Calculated properties

the (110) AlPtTa surface (space group F-43m) (t_film = 14.9 Å) was studied in rMS-RPBEl, where its work function equals 4.1 eV.
the (310) In4Hg2Rb surface (space group I4/mmm) was studied in r²SCAN+rVV10, where its work function equals 3.3 eV.
Within HSE06, the (100) BiNi surface (space group Cmcm) (t_film = 9.2 Å) (remark: doubtful) is found to have a work function of 4.5 eV.
the (11-21) Al3Pd2RhZr3 surface (space group P-62m) (terminated by RhAl over Zr) was studied in r2SCAN, where its work function equals 4.4 eV.
Within r2SCAN, the (130) AlCuNi surface (space group Cmcm) (NM calculation) is found to have a work function of 4.4 eV.
the (101) Pt2Rh4Ce2B surface (space group P4/mmm) was studied in r2SCAN, where its work function equals 3.6 eV.
the (11-20) LaSi10 surface (space group P6_3/mmc) (terminated by LaSi4 over 2 Si) was studied in r2SCAN, where its work function equals 3.7 eV.
the (100) Zn3Ho surface (space group Pnma) (terminated by Zn over Zn) was studied in r2SCAN, where its work function equals 4.0 eV.
the (100) Y2MgS3 surface (space group I4/mmm) (t_film = 7.6 Å) was studied in r2SCAN, where its work function equals 3.0 eV.
the (001) T2-phase Nb5GeB2 surface was studied in r2SCAN, where its work function equals 4.5 eV.
the (101) CuZrHf surface (space group P4/nmm) was studied in r2SCAN, where its work function equals 3.8 eV.
Within r2SCAN, the (20-21) TaLaSi3 surface (space group P6_3/mmc) is found to have a work function of 3.8 eV.
Within r2SCAN, the (11-1) AgRhCa4 surface (space group C2/c) (terminated by Ca over Ca) is found to have a work function of 2.7 eV.
the (123) Sn2AgSe3 surface (space group Immm) was studied in r²SCAN+rVV10, where its work function equals 4.8 eV.
Within r2SCAN, the (110) BeCo2 surface (space group I4/mmm) is found to have a work function of 4.8 eV.
the (100) Cu3Ag5 surface (space group C2/m) (t_film = 9.0 Å) was studied in PBEsol, where its work function equals 4.4 eV.
the (111) Cr surface (space group Pm-3n) (t_film = 6.8 Å) was studied in r2SCAN, where its work function equals 4.1 eV. When Cr (Im-3m) is measured, the work function is 4.51 eV (mean of several measurements).
the (20-1) In7Pt4La3 surface (space group C2/m) was studied in r²SCAN+rVV10, where its work function equals 4.0 eV.
the (001) Zr5S2 surface (space group C2/c) (t_film = 6.4 Å) was studied in PBEsol, where its work function equals 3.6 eV.
Within PBEsol, the (10-11) Pt2PdBa surface (space group R-3m) is found to have a work function of 2.7 eV.
the (001) AlFe6Si surface (space group P4/mmm) (terminated by FeAl over 2 Fe) was studied in r2SCAN, where its work function equals 4.6 eV.
Within r²SCAN+rVV10, the (0001) surface of HgGeTe (space group P3m1) (ending in half a plane of Hg over Te) is found to have a work function of 4.8 eV.
Within r2SCAN, the (100) surface of Heusler LuPd2In (space group Fm-3m) (ending in 2 Pd over LuIn) is found to have a work function of 4.5 eV.
Within r2SCAN, the (100) GaPtZr4 surface (space group I422) (t_film = 6.7 Å) is found to have a work function of 3.3 eV.
the (0001) Rh6SrSiAs3 surface (space group P-6m2) (terminated by SrRh3Si over Rh3As3) was studied in r2SCAN, where its work function equals 3.3 eV.
Within r2SCAN, the (021) VSnO4 surface (space group Cmmm) is found to have a work function of 4.8 eV.
Within PBEsol+SOC, the (110) IrCr5 surface (space group P4/mmm) (t_film = 4.0 Å) (remark: doubtful) is found to have a work function of 4.9 eV.
Within r2SCAN, the (001) AgTa5 surface (space group C2/m) is found to have a work function of 4.3 eV.
Within r2SCAN, the (101) surface of Fe2Al3 (space group I4/mmm) (ending in half a plane of Al over Al and Fe) is found to have a work function of 4.1 eV.
the (001) Ga2Au2Sr surface (space group P4/nmm) (terminated by half a plane of Sr over Ga) was studied in r2SCAN, where its work function equals 2.1 eV.
The (100) surface of β-Ti3Au (space group Pm-3n) was studied in r²SCAN+rVV10, where its work function equals 3.9 eV.
the (100) Cu5Pd7 surface (space group C2/m) (t_film = 3.6 Å) was studied in PBEsol, where its work function equals 4.8 eV.